{"compound": "CaGe(BO₃)₂", "space_group": "R-3", "method": "r2SCAN meta-GGA", "depth of the in-gap state of the self-trapped hole [eV]": 2.22, "E_ST(h⁺) [eV]": 0.851}
{"compound": "Ba₂Co₃F₁₀", "space_group": "C2/m", "method": "r²SCAN+U", "fractional change in magnetic moment per fractional change in volume": 0.02, "bulk modulus [GPa]": 74.1}
{"compound": "Sn5Sb4Se", "space_group": "I4/mmm", "system": "119Sn Mössbauer spectrum", "method": "r²SCAN+rVV10", "mean IS (vs. CaSnO₃ or SnO₂) [mm/s]": 2.70}
{"compound": "OsSi₄P₄", "space_group": "P1", "method": "r2SCAN meta-GGA", "volume per atom [A^3/atom]": 16.9}